Calculated properties

With r2SCAN, we obtain for the (1 1 0) face of tetragonal SrMg2V2O8 in I41cd (terminated by half a plane of O over O (out of MgV2O4), MgV2O3 (out of MgV2O4), half a plane of O and O) a surface energy of 1.28 J/m².
Calculations on the (1 0 1) face of orthorhombic BaAl2O4 in P212121 with r2SCAN yield a surface energy of 1.35 J/m².
Calculations on the (1 0 5) face of tetragonal Zn3Si2P2Se4 in I-42d with r2SCAN (remark: may be polar) yield a surface energy of 0.73 J/m².
With r2SCAN, we obtain for the (2 1 1) face of tetragonal Ga4GeSb2Se in I-42m a surface energy of 0.64 J/m².
Calculations on the (11-22) face of hexagonal Ti5Sn4 in P63/mcm with r2SCAN yield a surface energy of 1.17 J/m².
With r2SCAN, we obtain for the (1 1 0) face of cubic YB6 in Pm-3m (terminated by half a plane of YB2 over 2 B) a surface energy of 1.65 J/m².
Calculations on the (0001) face of rhombohedral NaCd2InS4 in R32 with r²SCAN+rVV10 yield a surface energy of 0.18 J/m².
With PBEsol, we obtain for the (100) surface of Pb2SSe in Fmmm (10.6 Å film) a surface energy of 0.53 J/m².
Calculations on the (201) surface of LaPd2Ga in Pnma with PBEsol yield a surface energy of 1.22 J/m².
Calculations on the (1 1 0) face of tetragonal MgLa2Al in P4/mmm (slab thickness = 5.3 Å) with r2SCAN yield a surface energy of 0.83 J/m².
Calculations on the (1 0 0) face of monoclinic Au3F8 in P21/c (terminated by F over F, F and Au) with r²SCAN+rVV10 yield a surface energy of 0.25 J/m².
Calculations on the (01-12) face of rhombohedral Ca3IrO6 in R-3 (terminated by CaO2 over Ca) with r2SCAN yield a surface energy of 1.07 J/m².
With r2SCAN, we obtain for the (10-11) face of trigonal Ba3Si6O12N2 in P-3 a surface energy of 1.16 J/m².
Calculations on the (1 0 0) face of tetragonal CaAuZn3 in I4mm (slab thickness = 8.1 Å) with PET-OMat-S (machine-learned potential) yield a surface energy of 0.74 J/m².
Calculations on the (02-21) face of trigonal CrRu11AlGe11 in P3 with r2SCAN yield a surface energy of 1.90 J/m².
With r2SCAN, we obtain for the (010) surface of HfFe6Al6 in Immm a surface energy of 2.07 J/m².